Computed values

Calculations on a freestanding sheet of WSeTe (P-3m1, #164) (1 layer) with rev-vdW-DF2 yield a cleavage energy of 0.4 J/m².
With MACE-MPA-0+D3(BJ) (machine-learned potential), we obtain for a freestanding sheet of BiSbTe3 (R3m, #160) (3 layers) a cleavage energy of 0.5 J/m².
Calculations on a freestanding sheet of BN (P-6m2, #187) (2 layers) with LDA yield a cleavage energy of 0.2 J/m².
With rev-vdW-DF2, we obtain for a freestanding sheet of MoReS4 (Pmma, #51) (2 layers) a cleavage energy of 0.5 J/m².